DFT results

Mn5Si3 [P63/mcm]
functional: PBEsol
cell volume V: 176.0 Å³
number of formula units Z: 2
volume per atom: 11.00 Å³